DFT results

CdHg<sub>2</sub>SSe<sub>2</sub> (space group Imm2, No. 44) was studied in MACE-MPA-0 (machine-learned potential), where its unit cell volume equals 353.2 Å³, its number of formula units Z equals 2 and its volume per atom equals 29.43 Å³.

Within DFT (PBE), Na2V3O6 (space group C2/m) is found to have a unit cell volume (Z = 2) of 238.9 Å³.

Within LAK, PtHg<sub>2</sub> (space group P4/mmm, No. 123) is found to have a unit cell volume of 73.74 Å³, a number of atoms in the cell of 3 and a volume per atom of 24.58 Å³.

Fe3Co2Ni7 (space group Amm2) was studied in DFT (PBEsol), where its unit cell volume equals 253.8 Å³, its number of formula units Z equals 2 and its volume per atom equals 10.57 Å³.

dilithium oxide (space group Pnma, No. 62) was studied in DFT (PBE), where its unit cell volume (12 atoms) equals 94.44 Å³.

Within DFT (PBEsol), VNbCSn (space group P-3m1) is found to have a unit cell volume of 115.2 Å³, a number of atoms in the cell of 8 and a volume per atom of 14.41 Å³.

ZnCdTe<sub>2</sub> (space group P-4m2, No. 115) was studied in r2SCAN meta-GGA, where its unit cell volume equals 126.1 Å³ and its number of formula units Z equals 1.

PbMg5TeSSe4 (space group Cm, monoclinic) was studied in DFT (PBEsol), where its unit cell volume equals 681.8 Å³, its number of formula units Z equals 2 and its volume per atom equals 28.41 Å³.

Pd<sub>3</sub>AsSe (space group C2/m, No. 12) was studied in r2SCAN+rVV10, where its unit cell volume (20 atoms) equals 351.7 Å³.

hexagonal palladium monotelluride was studied in MACE-MPA-0 (machine-learned potential), where its unit cell volume (Z = 2) equals 89.61 Å³.

Within r2SCAN meta-GGA, Pd<sub>11</sub>Ag<sub>24</sub>Te (space group Cm, No. 8) is found to have a unit cell volume (72 atoms) of 1202 Å³.

Y3Zn2In (space group P4/mmm) was studied in HSE12s, where its unit cell volume equals 146.3 Å³ and its number of atoms in the cell equals 6.